crystal & symmetry & theory & remark & result \\
\hline
L12 Ni3Ge & Pm-3m, #221 & LDA & - & volume of the conventional unit cell (Z = 1) 42.88 Å³ \\
Ca2HfVN4 & P2/m & BEEF-vdW & - & conventional cell volume 97.01 Å³; number of atoms in the cell 8 \\
rhombohedral Ag8In3Sb & R3m, #160 & HSE06 & - & unit cell volume (hexagonal axes) 739.5 Å³; number of formula units Z 3 \\
tetragonal FeCo8 & I4/mmm, #139 & EAM (force field) & - & volume of the conventional unit cell 201.6 Å³; number of formula units Z 2 \\
SNAS (Sr3Al3NbSi2O14) & - & HSE06 & - & conventional cell volume (23 atoms) 293.9 Å³ \\
wurtzite BeO & P6_3mc, #186 & SevenNet-l3i5 (machine-learned potential) & - & unit-cell volume 27.94 Å³; number of atoms in the cell 4; volume per atom 6.986 Å³ \\
rhombohedral Nb5C4N & R-3m, #166 & SG4 & - & unit cell volume (hexagonal axes, Z = 3) 326.1 Å³ \\
orthorhombic NaCuHf2Se5 & Cmcm, #63 & MACE-MPA-0+D3(BJ) (machine-learned potential) & - & unit cell volume (Z = 4) 798.2 Å³ \\
cubic Be3PbS4 & P-43m, #215 & PBEsol+D3(BJ) & - & unit-cell volume (Z = 1) 144.6 Å³ \\
monoclinic La6Au2CO & P2_1/c, #14 & r2SCAN & - & unit cell volume 523.2 Å³; number of atoms in the cell 20 \\
Tl3USn2S6 & C2/m & r²SCAN+rVV10 & - & unit cell volume 636.7 Å³; number of formula units Z 2 \\
Ti2CSi & Pmm2 & PBEsol & - & cell volume 53.18 Å³; number of atoms in the cell 4 \\
monoclinic B2Si3GeP2 & C2, #5 & LDA & - & cell volume 241.4 Å³; number of formula units Z 2 \\
TiRh2 & P63/mmc & r²SCAN+rVV10 & - & volume of the unit cell 85.06 Å³; number of atoms in the cell 6 \\
post-perovskite CaPtO3 & - & PBEsol & - & conventional cell volume (20 atoms) 225.7 Å³ \\
hexagonal Bi3CuGeSe7 & P6_3, #173 & MACE-MPA-0 (machine-learned potential) & - & unit-cell volume (24 atoms) 665.4 Å³; volume per atom 27.73 Å³ \\
Ta2CrMoP4 & Pm & PBE & doubtful & unit-cell volume (Z = 1) 119.5 Å³ \\
tetragonal CaOs2As2 & I4/mmm, #139 & r2SCAN & - & volume of the unit cell (10 atoms) 182.9 Å³ \\
monoclinic ordered Ba0.5Ca0.5PS3 & Pc, #7 & PBE & - & unit cell volume 499.8 Å³; number of atoms in the cell 20 \\
tetragonal Ag2CuAsSe4 & I-4, #82 & r²SCAN+D3(BJ) & - & cell volume (16 atoms) 381.8 Å³ \\
monoclinic CsPdI3 & C2/m, #12 & PBEsol & - & unit cell volume (Z = 4) 845.7 Å³ \\
orthorhombic Sn2CdO3 & Cmme, #67 & LDA & - & unit cell volume 394.2 Å³; number of atoms in the cell 24 \\
orthorhombic Li3Mn3Sn2 & Cmmm, #65 & r2SCAN & - & cell volume (Z = 4) 546.6 Å³ \\
monoclinic Mo3ReS5Se3 & Cm, #8 & PBE+D3(BJ) & - & cell volume (24 atoms) 432.2 Å³ \\
tetragonal TiMoAl6 & P4/mmm, #123 & PBE & - & unit cell volume (8 atoms) 123.4 Å³ \\
rock-salt HfN & Fm-3m, #225 & LDA & - & unit cell volume (8 atoms) 89.15 Å³ \\
B2 CoFe & Pm-3m, #221 & PBE & - & unit cell volume 22.99 Å³; number of atoms in the cell 2 \\
hexagonal Ba3SrNb2O9 & P6_3/m, #176 & r2SCAN & - & cell volume (Z = 2) 495.6 Å³ \\
Sr2GeO4 & P21/m & r²SCAN+rVV10 & - & volume of the unit cell 215.9 Å³; number of formula units Z 2; volume per atom 15.42 Å³ \\
tetragonal LaRh2Ge2 & I4/mmm, #139 & PBE & - & cell volume V (Z = 2) 189.7 Å³; volume per atom 18.97 Å³ \\
n = 3 Ruddlesden-Popper Ca4Ti3O10 & - & r²SCAN+U & - & unit-cell volume 795.6 Å³; number of atoms in the cell 68; volume per atom 11.70 Å³ \\
rock-salt RbCl & - & rev-vdW-DF2 & - & conventional cell volume 283.5 Å³; number of atoms in the cell 8 \\